Compound; Space group; Theory; Result
ScB4; P4/mbm; GGA-PBEsol; "conventional cell volume 185.2 Å³; number of atoms in the cell 20; volume per atom 9.259 Å³"
NaLiNH; Pnma; r²SCAN; "unit cell volume 181.3 Å³; number of formula units Z 4"